{"formula": "NaCl-type SnSb", "xc": "RPBE", "volume of the unit cell (Z = 4) [Å³]": 246.4}
{"formula": "monoclinic YSc4N5", "sg": "C2/m, No. 12", "xc": "DFT (PBEsol)", "volume of the unit cell (Z = 2) [Å³]": 236.5}
{"formula": "monoclinic Li4Sc3InTe8", "sg": "C2/m, No. 12", "xc": "DFT (PBEsol)", "volume of the unit cell (Z = 2) [Å³]": 800.9}
{"formula": "Nb2Fe3Mo", "sg": "R-3m", "xc": "DFT (r2SCAN)", "volume of the unit cell (hexagonal axes) [Å³]": 245.1, "number of formula units Z": 3}
{"formula": "rhombohedral Sc2AlN3", "sg": "R3, No. 146", "xc": "rVV10", "volume of the unit cell (hexagonal axes, Z = 6) [Å³]": 461.9}
{"formula": "trigonal CsRbPdSi2", "sg": "P3m1, No. 156", "xc": "DFT (PBEsol)", "volume of the unit cell [Å³]": 208.3, "number of formula units Z": 1, "volume per atom [Å³]": 41.66}
{"formula": "orthorhombic Mo2TaVSe8", "sg": "Pmm2, No. 25", "xc": "r2SCAN+D3(BJ)", "volume of the unit cell [Å³]": 249.2, "number of formula units Z": 1, "volume per atom [Å³]": 20.77}
{"formula": "tetragonal Ca4Cd4SiGe3", "sg": "I4mm, No. 107", "xc": "DFT (r2SCAN)", "volume of the unit cell [Å³]": 566.0, "number of formula units Z": 2, "volume per atom [Å³]": 23.59}
{"formula": "zinc-blende BP", "sg": "F-43m, No. 216", "xc": "hybrid DFT (HSE06)", "volume of the unit cell (Z = 4) [Å³]": 92.64, "volume per atom [Å³]": 11.58}
{"formula": "monoclinic C5H3BrOS", "sg": "P2_1/c, No. 14", "xc": "SevenNet-l3i5+D3(BJ) (machine-learned potential)", "volume of the unit cell (Z = 4) [Å³]": 606.9}
{"formula": "orthorhombic Sn2Pb5Si", "sg": "Pmm2, No. 25", "xc": "DFT (r2SCAN)", "volume of the unit cell [Å³]": 297.2, "number of formula units Z": 1, "volume per atom [Å³]": 37.15}
{"formula": "monoclinic Li3Cd2RuO6", "sg": "C2/m, No. 12", "xc": "DFT (r2SCAN)", "volume of the unit cell (24 atoms) [Å³]": 261.8}
{"formula": "tetragonal Zn3Fe9O16", "sg": "P-4m2, No. 115", "xc": "r2SCAN+U", "volume of the unit cell (28 atoms) [Å³]": 303.0}
{"formula": "cubic Ni9S8", "sg": "Fm-3m, No. 225", "xc": "DFT (r2SCAN)", "volume of the unit cell (Z = 4) [Å³]": 1002}
{"formula": "triclinic ScNbO3", "sg": "P-1, No. 2", "xc": "DFT (r2SCAN)", "volume of the unit cell (Z = 12) [Å³]": 714.0, "volume per atom [Å³]": 11.90}
{"formula": "tetragonal Y4In3Al", "sg": "P4/mmm, No. 123", "xc": "DFT (r2SCAN)", "volume of the unit cell [Å³]": 205.6, "number of formula units Z": 1}
{"formula": "orthorhombic ZrO2", "sg": "Pnma, No. 62", "xc": "DFT (r2SCAN)", "volume of the unit cell (12 atoms) [Å³]": 172.6}
{"formula": "monoclinic Cs2Mg2CuAgSe4", "sg": "C2/m, No. 12", "xc": "DFT (PBEsol)", "volume of the unit cell (20 atoms) [Å³]": 567.5}
{"formula": "Ti2Te", "sg": "P63/mmc", "xc": "DFT-LDA", "volume of the unit cell [Å³]": 115.0, "number of atoms in the cell": 6}
{"formula": "cubic Mn3InC", "sg": "Pm-3m, No. 221", "xc": "DFT (PBEsol)", "volume of the unit cell [Å³]": 57.50, "number of formula units Z": 1}
{"formula": "full-Heusler MnPd2Sn", "xc": "DFT (PBEsol)", "volume of the unit cell (Z = 4) [Å³]": 252.6}
{"formula": "tetragonal Ir3InAl2", "sg": "P4/mmm, No. 123", "xc": "DFT (r2SCAN)", "volume of the unit cell [Å³]": 87.36, "number of formula units Z": 1, "volume per atom [Å³]": 14.56}
{"formula": "SrNiO3", "sg": "Pm-3m", "xc": "MACE-MPA-0 (machine-learned potential)", "volume of the unit cell [Å³]": 59.09, "number of atoms in the cell": 5, "volume per atom [Å³]": 11.82}
{"formula": "tetragonal ScPd5Zn4", "sg": "P4/mmm, No. 123", "xc": "DFT (PBEsol)", "volume of the unit cell (10 atoms) [Å³]": 144.3}
{"formula": "tetragonal Zn6Te4SSe", "sg": "P-4m2, No. 115", "xc": "DFT (PBEsol)", "volume of the unit cell (12 atoms) [Å³]": 304.7}
{"formula": "hexagonal CsK2", "sg": "P6_3/mmc, No. 194", "xc": "r2SCAN+rVV10", "volume of the unit cell (Z = 4) [Å³]": 1076}
{"formula": "tetragonal Cu3UO4", "sg": "I4/mmm, No. 139", "xc": "DFT (PBEsol)", "volume of the unit cell [Å³]": 174.7, "number of atoms in the cell": 16}
{"formula": "YC6", "sg": "Pm-3m", "xc": "WC", "volume of the unit cell (7 atoms) [Å³]": 63.24, "volume per atom [Å³]": 9.034}
{"formula": "tetragonal Si2CGe", "sg": "P-4m2, No. 115", "xc": "PET-OMAD-S (machine-learned potential)", "volume of the unit cell [Å³]": 59.91, "number of atoms in the cell": 4, "volume per atom [Å³]": 14.98}
{"formula": "trippkeite (CuAs2O4)", "xc": "revPBE+D3", "volume of the unit cell (28 atoms) [Å³]": 417.5}
{"formula": "trigonal Ga3PNSb", "sg": "P3m1, No. 156", "xc": "DFT-LDA", "volume of the unit cell [Å³]": 115.2, "number of atoms in the cell": 6}
{"formula": "monoclinic Mo4Se3Te5", "sg": "Cm, No. 8", "xc": "DFT-LDA", "volume of the unit cell [Å³]": 538.6, "number of formula units Z": 2, "volume per atom [Å³]": 22.44}